Q: What does DFT-r2SCAN give for V$_{7}$BiSr$_{12}$O$_{32}$ [P1, #1]?
A: The total magnetic moment is 0.00 μB/formula unit.

Task: estimate the DFT-HSE06 result for EuNi4Sb2 [I4/mcm, tetragonal] (remark: another spin order may be lower).
Answer: total magnetic moment 7.07 μB/formula unit

Task: estimate the r2SCAN+U result for cuprous chromite [P6$_{3}$/mmc, #194].
Answer: total magnetic moment 0.00 μB/formula unit

Q: What does DFT-r2SCAN give for SnPbNaH [P3m1, #156]?
A: The total magnetic moment is 0.00 μB/formula unit.

Task: estimate the DFT-HSE06 result for R-phase bismuth ferrite (remark: not the ground state).
Answer: total magnetic moment 5.00 μB/formula unit

Q: What does DFT-r2SCAN give for Ir$_{6}$La$_{4}$O$_{19}$ [I23, #197]?
A: The total magnetic moment is 2.00 μB/formula unit.

Q: What does PBE+U give for Gd2RuIn [P63cm] (remark: another spin order may be lower)?
A: The total magnetic moment is 14.5 μB/formula unit.

Task: estimate the DFT-PBEsol result for Cu$_{8}$Fe [I4/mmm, #139] (remark: not the ground state).
Answer: total magnetic moment 2.77 μB/formula unit

Task: estimate the DFT-r2SCAN result for Ni$_{5}$Pd$_{4}$Fe$_{2}$Mn [Pmm2, #25] (remark: another spin order may be lower).
Answer: total magnetic moment 15.17 μB/formula unit

Q: What does DFT (LDA) give for L12 FeNi$_{3}$ [Pm$\bar{3}$m, #221]?
A: The total magnetic moment is 4.67 μB/formula unit.

Q: What does BEEF-vdW give for Au$_{6}$MnTi [C2/m, #12]?
A: The total magnetic moment is 4.56 μB/formula unit.

Task: estimate the DFT-PBE result for Co$_{4}$Ru$_{5}$V [P4/mmm, #123] (remark: another spin order may be lower).
Answer: total magnetic moment 7.25 μB/formula unit

Task: estimate the PBE+D3(BJ) result for VHfTaSe6 [P3m1] (remark: another spin order may be lower).
Answer: total magnetic moment 1.09 μB/formula unit

Task: estimate the DFT-PBEsol result for RhHfSi [Pnma, #62].
Answer: total magnetic moment 0.00 μB/formula unit

Q: What does DFT-r2SCAN give for Au2CrF6 [P42/mnm] (remark: another spin order may be lower)?
A: The total magnetic moment is 3.07 μB/formula unit.

Task: estimate the DFT-PBEsol result for MgHfO2 [P63/mmc].
Answer: total magnetic moment 0.00 μB/formula unit

Task: estimate the DFT-r2SCAN result for Al$_{2}$Fe [Fd$\bar{3}$m, #227].
Answer: total magnetic moment 0.00 μB/formula unit

Task: estimate the DFT (LDA) result for AlCoFe [P3m1, #156].
Answer: total magnetic moment 2.13 μB/formula unit

Q: What does DFT-HSE06 give for LuCs$_{3}$H$_{6}$ [P2$_{1}$/c, #14]?
A: The total magnetic moment is 0.00 μB/formula unit.

Q: What does DFT-r2SCAN give for MgYSiO$_{4}$F [C2/c, #15]?
A: The total magnetic moment is 0.00 μB/formula unit.

Task: estimate the DFT-r2SCAN result for Ti$_{2}$CoMnO$_{6}$ [R3, #146] (remark: not the ground state).
Answer: total magnetic moment 6.00 μB/formula unit

Q: What does DFT-r2SCAN give for Sm2O2S [P-3m1] (remark: other calculations of this phase find no net moment)?
A: The total magnetic moment is 10.0 μB/formula unit.

Q: What does r2SCAN+rVV10 give for AgKSe [P6$_{3}$/mmc, #194]?
A: The total magnetic moment is 0.00 μB/formula unit.

Q: What does PBEsol+SOC give for C$_{6}$H$_{23}$N$_{3}$NiO$_{7}$S [P$\bar{1}$, #2] (remark: another spin order may be lower)?
A: The total magnetic moment is 2.00 μB/formula unit.

Task: estimate the mBEEF result for Fe2CoNi5 [P2/m] (remark: another spin order may be lower).
Answer: total magnetic moment 11.18 μB/formula unit

Task: estimate the DFT-r2SCAN result for Ni3Sn-type CdMg$_{3}$.
Answer: total magnetic moment 0.00 μB/formula unit

Q: What does DFT-r2SCAN give for InMnTi$_{2}$ [P4/mmm, #123]?
A: The total magnetic moment is 0.00 μB/formula unit.

Task: estimate the DFT-PBEsol result for lithium thiogallate [I$\bar{4}$2d, #122].
Answer: total magnetic moment 0.00 μB/formula unit

Q: What does DFT-HSE06 give for BaCuAs [P63/mmc]?
A: The total magnetic moment is 0.00 μB/formula unit.

Task: estimate the r2SCAN+rVV10 result for CdSr$_{2}$SbP [Cmc2$_{1}$, #36].
Answer: total magnetic moment 0.00 μB/formula unit

Q: What does DFT-r2SCAN give for BeNiP [F$\bar{4}$3m, #216]?
A: The total magnetic moment is 0.00 μB/formula unit.

Q: What does DFT-r2SCAN give for PbPd$_{2}$Lu [Pnma, #62]?
A: The total magnetic moment is 0.00 μB/formula unit.